Computed values

According to DFT-PBE, Ca9 Ge1 [Cmcm] has a volume of the conventional unit cell (Z = 4) of 1550 Å³. According to optB88-vdW, B2 ZrRu [Pm-3m] has a volume of the conventional unit cell of 34.84 Å³ and a number of atoms in the cell of 2. According to DFT-PBEsol, Ir1 Nb1 W2 [P4₂/mmc] has a volume of the conventional unit cell of 125.8 Å³ and a number of formula units Z of 2. According to DFT-r2SCAN, Na3CaB5O10 [P-1] has a volume of the conventional unit cell of 439.7 Å³, a number of formula units Z of 2 and a volume per atom of 11.57 Å³. At the DFT-r2SCAN level, dhcp elemental gadolinium shows a volume of the conventional unit cell (4 atoms) of 137.6 Å³. At the DFT-r2SCAN level, F5 K3 Zn1 [P4/mmm] shows a volume of the conventional unit cell (9 atoms) of 146.9 Å³ and a volume per atom of 16.32 Å³. According to DFT (LDA), InB5N3P3 [P3m1] has a volume of the conventional unit cell (12 atoms) of 118.3 Å³. At the DFT-PBEsol level, Zr6Co4Si3Ge3 [Amm2] shows a volume of the conventional unit cell (32 atoms) of 497.7 Å³. According to DFT (LDA), Ir1 Mg1 Rh1 Ti1 [F4̄3m] has a volume of the conventional unit cell (Z = 4) of 224.7 Å³. At the r2SCAN+D4 level, rutile zinc(II) fluoride shows a volume of the conventional unit cell of 68.70 Å³ and a number of formula units Z of 2. At the MACE-MPA-0 (machine-learned potential) level, beta-quartz germanium oxide shows a volume of the conventional unit cell (Z = 3) of 150.9 Å³ and a volume per atom of 16.77 Å³. According to r2SCANh, Ag1 Zr2 [I4/mmm] has a volume of the conventional unit cell of 128.0 Å³, a number of atoms in the cell of 6 and a volume per atom of 21.33 Å³. According to DFT-PBEsol, Al3 Fe1 Mn5 [Fmm2] has a volume of the conventional unit cell (36 atoms) of 401.3 Å³. At the DFT-r2SCAN level, Li1 Pt2 [Fd3̄m] shows a volume of the conventional unit cell of 401.8 Å³, a number of formula units Z of 8 and a volume per atom of 16.74 Å³. At the MEAM (force field) level, Fe8Co [I4/mmm] shows a volume of the conventional unit cell (Z = 2) of 210.4 Å³. At the DFT-r2SCAN level, Hf2 Mo1 N6 Zr3 [P6̄2m] shows a volume of the conventional unit cell of 138.4 Å³ and a number of formula units Z of 1. At the DFT-HSE06 level, Mn4 Ni1 Pd3 [P4/mmm] shows a volume of the conventional unit cell (8 atoms) of 119.3 Å³ and a volume per atom of 14.91 Å³. At the MACE-MPA-0 (machine-learned potential) level, Cs4Se2Te3S [P1] shows a volume of the conventional unit cell (10 atoms) of 457.6 Å³. According to EAM (force field), Mo1 Pt2 [C2/m] has a volume of the conventional unit cell (6 atoms) of 92.38 Å³ and a volume per atom of 15.40 Å³. According to DFT-HSE06, Ba2NiH4 [I4/mmm] has a volume of the conventional unit cell (Z = 2) of 238.6 Å³. According to DFT-r2SCAN, ordered Sc₀.₈Ga₀.₂N [I4̄m2] has a volume of the conventional unit cell (20 atoms) of 278.2 Å³. According to DFT-PBEsol, Co2 Cu1 Nb1 [I4/mmm] has a volume of the conventional unit cell (8 atoms) of 96.18 Å³ and a volume per atom of 12.02 Å³. At the PET-OMat-S (machine-learned potential) level, zirconium monosulfide (ZrS) [P6₃/mmc] shows a volume of the conventional unit cell (Z = 2) of 70.80 Å³ and a volume per atom of 17.70 Å³. At the r2SCAN+rVV10 level, La1 Sc2 Te4 [Cmcm] shows a volume of the conventional unit cell of 837.5 Å³ and a number of atoms in the cell of 28. According to DFT-r2SCAN, O3 Sn2 Te2 Zn3 [P1] has a volume of the conventional unit cell (Z = 1) of 209.8 Å³ and a volume per atom of 20.98 Å³. At the DFT-PBEsol level, Au1 Cu2 Pd3 Pt2 [C2/m] shows a volume of the conventional unit cell of 228.5 Å³ and a number of formula units Z of 2. According to DFT-PBEsol, Au1 Cl1 Cs1 K1 [R3m] has a volume of the conventional unit cell (hexagonal axes, Z = 3) of 453.4 Å³. At the DFT-r2SCAN level, Au3 La2 Zn2 [Cmcm] shows a volume of the conventional unit cell of 632.2 Å³, a number of formula units Z of 4 and a volume per atom of 22.58 Å³. At the DFT-r2SCAN level, Fe2 Ni1 O6 Os1 [R3] shows a volume of the conventional unit cell (hexagonal axes) of 304.8 Å³, a number of formula units Z of 3 and a volume per atom of 10.16 Å³. According to DFT-PBEsol, Ni1 Pd1 Si1 [P4/nmm] has a volume of the conventional unit cell (6 atoms) of 81.50 Å³. According to DFT-PBEsol, Cr2 Cu1 N1 [Pmmn] has a volume of the conventional unit cell of 79.22 Å³ and a number of formula units Z of 2. At the DFT-r2SCAN level, copper monoxide (CuO) [P6₄22] shows a volume of the conventional unit cell (Z = 3) of 58.50 Å³.